Calculated properties

At the r2SCANh level, tetragonal Bi₈SnGe₅O₂₄ (I-4) shows a theoretical energy band gap of 4.5 eV.
At the r2SCAN level, tetragonal Ti₂MnNiIr₂Ga₂ (P-4m2) shows a theoretical energy band gap of 0.0 eV.
According to HSE06, rhombohedral In₃Al₄AsP₆ (R3m) has a theoretical energy band gap of 1.3 eV.
At the MS0 level, tetragonal NaNbO₃ (sodium niobate) (P4mm) shows a theoretical energy band gap of 2.2 eV. When NaNbO3 (Pbcm) is measured, the band gap is 3.4 eV (photoconductivity).
According to HSE06, rhombohedral UHSeI (R3m) has a theoretical energy band gap of 2.1 eV.
According to r2SCAN+U, trigonal Ra₃Bi₂FeO₉ (P-3m1) has a theoretical energy band gap of 0.0 eV.
According to HSE06, monoclinic Na₂CdGeSe₃Te (Cm) (lattice fixed to that of Ag₂CdGeSe₃Te) has a theoretical energy band gap of 1.8 eV.
At the HSE06 level, orthorhombic RbEuZnS₃ (Cmcm) shows a theoretical energy band gap of 1.0 eV.
At the rev-vdW-DF2 level, orthorhombic Ni₄AgBi₅ (Cmcm) shows a theoretical energy band gap of 0.0 eV.
At the HSE06 level, orthorhombic Ba₆Pd₃O (Cmc2₁) shows a theoretical energy band gap of 0.0 eV.
At the TASK level, trigonal Mg₂SiO₄ (magnesium orthosilicate) (P-3m1) (biaxial ε_∥ = +1%, (0001) plane) shows a theoretical energy band gap of 7.4 eV. In the lab, unstrained Mg2SiO4 (forsterite, Pnma) shows an optical gap of 7.5 eV (single crystal, onset of absorption, possibly excitonic, band gap may be higher, optical transmission).
According to PBEsol+U+SOC, orthorhombic SrCaAu₂P₂ (Imm2) has a theoretical energy band gap of 0.0 eV.
At the HSE06 level, Sc2PtSn2 (C2/m) shows a theoretical energy band gap of 0.0 eV.
According to MS-B86bl, tetragonal Ti₅Ir (P4/mmm) has a theoretical energy band gap of 0.0 eV.
At the r2SCAN+U level, LaV(PO4)2 (C2) shows a theoretical energy band gap of 1.7 eV.
At the mBEEF level, hexagonal VNi₇ (P-6m2) shows a theoretical energy band gap of 0.0 eV.